Q: What does r2SCAN give for tetragonal Sr₂ZnReO₆ in I4/m, No. 87 (at 300 kelvin)?
A: The 50% thermal conductivity accumulation frequency at 100 nm grain size is 88 cm⁻¹ and the 90% thermal conductivity accumulation frequency at 100 nm grain size is 469 cm⁻¹.

Q: What does r2SCAN give for hexagonal RbZnF3 in P63/mmc (at 300 K)?
A: The 50% thermal conductivity accumulation frequency at 100 nm grain size is 54 cm⁻¹ and the 90% thermal conductivity accumulation frequency at 100 nm grain size is 167 cm⁻¹.

Task: estimate the r2SCAN result for trigonal Na₂PtTeO₆ in P3̄1c, No. 163 (at 300 kelvin).
Answer: 50% thermal conductivity accumulation frequency at 100 nm grain size 85 cm⁻¹ and 90% thermal conductivity accumulation frequency at 100 nm grain size 165 cm⁻¹

Q: What does r2SCAN give for SrTi(PO4)2 in C2/c (at 300 K)?
A: The 50% thermal conductivity accumulation frequency at 100 nm grain size is 79 cm⁻¹ and the 90% thermal conductivity accumulation frequency at 100 nm grain size is 393 cm⁻¹.

Task: estimate the r2SCAN result for monoclinic SrInF₅ in C2/c, No. 15 (at 300 kelvin).
Answer: 50% thermal conductivity accumulation frequency at 100 nm grain size 69 cm⁻¹ and 90% thermal conductivity accumulation frequency at 100 nm grain size 237 cm⁻¹

Q: What does r2SCAN give for ZrCuSiAs-type LaZnAsO (at 600 kelvin)?
A: The 50% thermal conductivity accumulation frequency at 100 nm grain size is 73 cm⁻¹ and the 90% thermal conductivity accumulation frequency at 100 nm grain size is 351 cm⁻¹.

Task: estimate the r2SCAN result for trigonal lanthanum oxyselenide in P3̄m1, No. 164 (at 600 kelvin).
Answer: 50% thermal conductivity accumulation frequency at 100 nm grain size 78 cm⁻¹ and 90% thermal conductivity accumulation frequency at 100 nm grain size 130 cm⁻¹

Task: estimate the r2SCAN+rVV10 result for orthorhombic RbTbCdTe₃ in Cmcm, No. 63 (at 300 kelvin).
Answer: 50% thermal conductivity accumulation frequency at 100 nm grain size 34 cm⁻¹ and 90% thermal conductivity accumulation frequency at 100 nm grain size 90 cm⁻¹

Task: estimate the r2SCAN result for cubic zirconium disulfide in Fd3̄m, No. 227 (at 300 kelvin).
Answer: 50% thermal conductivity accumulation frequency at 100 nm grain size 60 cm⁻¹ and 90% thermal conductivity accumulation frequency at 100 nm grain size 98 cm⁻¹

Task: estimate the r2SCAN+U result for cubic Co₂Pd₂O₇ in Fd3̄m, No. 227 (at 300 kelvin).
Answer: 50% thermal conductivity accumulation frequency at 100 nm grain size 104 cm⁻¹ and 90% thermal conductivity accumulation frequency at 100 nm grain size 281 cm⁻¹

Q: What does r2SCAN+U give for InV2O6 in P-1 (at 600 K)?
A: The 50% thermal conductivity accumulation frequency at 100 nm grain size is 78 cm⁻¹ and the 90% thermal conductivity accumulation frequency at 100 nm grain size is 438 cm⁻¹.

Q: What does r2SCAN give for triclinic Ta₆S in P1̄, No. 2 (at 300 kelvin)?
A: The 50% thermal conductivity accumulation frequency at 100 nm grain size is 67 cm⁻¹ and the 90% thermal conductivity accumulation frequency at 100 nm grain size is 161 cm⁻¹.